1. trigonal Nb3TeI7 (space group P3m1, No. 156), substitutional Br impurity at the I site, defect at 3d (0.83, 0.17, 0.74), referenced to the host's decomposition phases: r2SCAN+rVV10 with HSE06 band edges defect formation energy at mid-gap 0.02 eV
2. cubic Fr2HgF6 (space group Fm-3m, No. 225): r2SCAN hull distance 0.0 meV/atom, ρ 6.21 g/cm3, E_form (SOC) -1.994 eV atom⁻¹
3. rhombohedral K2BaSnI6 (space group R3, No. 146), under 2 GPa: HSE06 lattice constant a 8.600 Å, c 20.55 Å, ρ 4.147 g/cm3, average distance from each atom to its closest neighbor 3.190 Å, shortest I nearest-neighbour distance 3.118 Å, maximum distance from I to its first-shell neighbors 3.508 Å
4. triclinic C11H8ClN5O7 (space group P-1, No. 2): r2SCAN+rVV10 hull distance 513 meV/atom, E_coh per atom 4.82 eV atom⁻¹, ρ 1.83 g/cm3
5. rhombohedral Ta2VCr3 (space group R-3m, No. 166): r2SCAN dNN(Cr–Cr) 2.44 Å, V–Cr nearest-neighbor distance 2.47 Å, Ta–V nearest-neighbor distance 2.87 Å
6. a-B29Fe59Sc12: r2SCAN (remark: a learned potential made the glass) harmonic phonon specific heat at 100 K 0.241 J/g·K, harmonic phonon specific heat at 150 K 0.350 J/g·K, harmonic phonon specific heat at 200 K 0.421 J/g·K, harmonic phonon specific heat at 250 K 0.467 J/g·K, harmonic phonon specific heat at 300 K 0.498 J/g·K, harmonic phonon specific heat at 400 K 0.536 J/g·K
7. La3Au4Zn2 (space group Amm2): r2SCAN average volume per atom 23 Å³ per atom
8. monoclinic Pb2GdTaO6 (space group C2/m, No. 12): r2SCAN magnetic moment per atom 0.7 μB per atom